Calculated properties

Within r2SCAN, Ba3Al7 (space group Cmcm, no. 63) is found to have a unit cell volume of 1181 Å³ and a number of formula units Z of 4. Within r2SCAN+rVV10, SrAg2SiS4 (space group I222, no. 23) is found to have a unit cell volume of 345.0 Å³ and a number of formula units Z of 2. Within r2SCAN, MnPt2Au (space group P4/mmm, no. 123) is found to have a unit cell volume of 62.24 Å³ and a number of formula units Z of 1. ZrPt2Zn2 (space group P2_1/m, no. 11) was studied in r2SCAN, where its unit cell volume equals 158.4 Å³ and its number of formula units Z equals 2. tricopper silicide (Cu3Si) (space group P4/mmm, no. 123) was studied in MACE-MPA-0 (machine-learned potential), where its unit cell volume (Z = 1) equals 48.90 Å³ and its volume per atom equals 12.23 Å³. BiSb3Se8 (space group P1) was studied in PET-MAD-S 1.6+D3(BJ) (machine-learned potential), where its unit cell volume (Z = 1) equals 340.2 Å³ and its volume per atom equals 28.35 Å³. Within PBEsol, BaMn2Ge2 (space group I4/mmm, no. 139) is found to have a unit cell volume (10 atoms) of 201.7 Å³ and a volume per atom of 20.17 Å³. zinc indate (ZnIn2O4) (space group Cmcm, no. 63) was studied in PBEsol, where its unit cell volume (28 atoms) equals 327.5 Å³. SnSiO4 (space group Fmmm) was studied in PBEsol, where its unit cell volume (48 atoms) equals 1101 Å³. CuMgZnAlS4 (space group I-4, no. 82) was studied in r2SCAN+D3(BJ)-ATM, where its unit cell volume (Z = 2) equals 311.6 Å³. Cs4AuBr3 (space group Cmmm, no. 65) was studied in vdW-DF2, where its unit cell volume (Z = 2) equals 791.7 Å³. Within LDA, HfNbW2Mo2 (space group Imm2, no. 44) is found to have a unit cell volume (Z = 2) of 204.2 Å³. Within PBE, dipalladium silicide (Pd2Si) (space group P-62m, no. 189) is found to have a unit cell volume (Z = 3) of 129.9 Å³. Mn2FeRu (space group I4/mmm, no. 139) was studied in r2SCAN, where its unit cell volume (8 atoms) equals 104.2 Å³. Li3CrV2O6 (space group C2/m) was studied in r2SCAN+U+rVV10, where its unit cell volume equals 210.7 Å³ and its number of formula units Z equals 2. Hf2ZrCN2 (space group Imm2, no. 44) was studied in PET-OMAD-S (machine-learned potential), where its unit cell volume equals 141.7 Å³ and its number of atoms in the cell equals 12.